orthorhombic SrAg (No. 63) | DFT (r2SCAN) | G-modulus 14.6 GPa | tensile modulus 37.7 GPa | transverse contraction ratio 0.29 | crystallographic density D<sub>x</sub> 5.13 g/cm^3 | bulk modulus under hydrostatic loading 30.0 GPa | universal elastic anisotropy (A<sub>U</sub>) 0.28; vs experiment: SrAg (orthorhombic, Pnma): density = 5.13 g/cm³ (X-ray diffraction)
triclinic MgMn<sub>4</sub>O<sub>8</sub> (No. 2) | r2SCAN+U | G-modulus 62.3 GPa | tensile modulus 157 GPa | transverse contraction ratio 0.26 | crystallographic density D<sub>x</sub> 4.28 g/cm^3 | bulk modulus under hydrostatic loading 94.7 GPa | universal elastic anisotropy (A<sub>U</sub>) 1.6